First-principles data

Cr2Se2Br (Pnma); r2SCAN; mass density 5.22 g cm⁻³; energy of cohesion 3.53 eV per atom; electronic density of states at the Fermi level N(E_F) 0.187 per eV per atom
RbSmTe2 (R-3m); PBEsol; mass density 5.49 g cm⁻³
CuFe3O5F (Pc); r2SCAN; mass density 5.41 g cm⁻³; signed distance to the hull of all other phases (positive above) 41 meV per atom; energy of cohesion 4.88 eV per atom
NaLiV2Cl6 (R3); r2SCAN; mass density 2.71 g cm⁻³; signed distance to the hull of all other phases (positive above) 25 meV per atom; energy of cohesion 3.82 eV per atom